LDA gives W3Ir (Pm-3n) a conventional cell volume (Z = 2) of 120.2 Å³.

HSE06 predicts that CdHgSeTe (R3m) has a unit cell volume (hexagonal axes) of 387.4 Å³, a number of formula units Z of 3 and a volume per atom of 32.28 Å³.